Computed values

According to r2SCAN meta-GGA, O₁₁Sn₄Sr₄ (#1) has a computed energy gap of the non-polar reference of 0.71 eV.
According to r2SCAN meta-GGA, AgBO₂ (#9) has a computed energy gap of the non-polar reference of 1.34 eV.
According to r2SCAN meta-GGA, AlBi₃O₆ (#36) has a computed energy gap of the non-polar reference of 2.55 eV.
According to r2SCAN meta-GGA, ordered Ba₀.₇₅Sr₀.₂₅TiO₃ (#107) has a computed energy gap of the non-polar reference of 2.19 eV.
At the r2SCAN meta-GGA level, AsBiCa₂O₆ (#36) shows a computed energy gap of the non-polar reference of 3.79 eV.